DFT results

Within HSE, KY2Ti2O5S2 in P4/mmm is found to have a calculated band gap of 0.40 eV.

Within HSE, Sr2Sc2O5 in P4/mmm (-1% uniaxial strain along [100]) is found to have a volume of 14.5 Å³/atom.

In2GaNSb2 in P3m1 (+3% biaxial strain in the (11-20) plane) was studied in HSEsol, where its density of states within about 0.2 eV of the Fermi level equals 0.141 states/eV per atom.

Sr4RhCu3 in Pmm2 was studied in r²SCAN (remark: metallic, and in good metals electrons carry most of the heat), where its bulk over shear modulus equals 1.93, its longitudinal sound speed equals 3.33 km/s, its transverse sound speed equals 1.84 km/s, its mean sound speed equals 2.05 km/s, its Debye temperature equals 202 K and its minimum lattice thermal conductivity equals 0.43 W/(m K).

Within r²SCAN, U4Al7Si5 in I4/mmm is found to have a magnetic moment of 0.00 μB/atom.

Within r²SCAN, CeMg in P4/mmm is found to have a calculated band gap of 0.00 eV. In experiments on CeMg (CsCl type, Pm-3m), the band gap is 0 eV (a metal, no gap).

C8H10ClN3O in P-1 was studied in r²SCAN+rVV10, where its elastic constant (C45) equals -3.6 GPa, its elastic constant (C46) equals 1.7 GPa and its elastic constant (C56) equals 0.0 GPa.

Ti4WIr5 in P4/mmm was studied in r²SCAN, where its reflectance (450 nm) equals 57 %, its reflectance (550 nm) equals 57 %, its reflectance (633 nm) equals 54 % and its reflectance (650 nm) equals 53 %.

Within r²SCAN, a phosphorus atom occupying a silicon lattice site next to the germanium vacancy in zinc-blende SiGe (ordered mixed crystal) (remark: P_Si–v_Ge(+1) can rearrange into a lower defect; P_Si–v_Ge(0) can rearrange into a lower defect; at or just beyond a band edge in HSE06) is found to have a transition level above valence band (+1/0) of -0.07 eV.

Within r²SCAN, Ga3AlO6 in R-3 is found to have a bulk modulus of 240 GPa.

Sr2CdAs2 in Cmc21 was studied in r²SCAN+rVV10, where its hole mass (along a) equals 0.22 m_e, its hole mass (along b) equals 0.80 m_e and its hole mass (along c) equals 1.4 m_e.

Within r²SCAN, NbWB3(110) surface in Cmcm (outermost layer Nb, subsurface W) is found to have a surface energy of 3.40 J/m2.

Within r²SCAN, NbCd3 in Pm-3m is found to have an elastic constant (C11) of 154 GPa, an elastic constant (C12) of 80.7 GPa and an elastic constant (C44) of 67.8 GPa.

Al2SeSCl2 in P-1 was studied in BEEF-vdW, where its volume equals 28.3 Å³/atom.

La3FeGa5 in P-62m was studied in r²SCAN, where its electrons per atom (filled shells, La 5d) equals 2.2, its band centre from the Fermi level (filled shells, La 5d) equals -2.09 eV, its electrons per atom (filled shells, La 4f) equals 0.2, its band centre from the Fermi level (filled shells, La 4f) equals -1.35 eV, its electrons per atom (filled shells, Fe 3d) equals 6.6 and its band centre from the Fermi level (filled shells, Fe 3d) equals -2.61 eV.

Within r²SCAN+rVV10, C11H13N3O3 in P-1 is found to have a volume of 9.1 Å³/atom.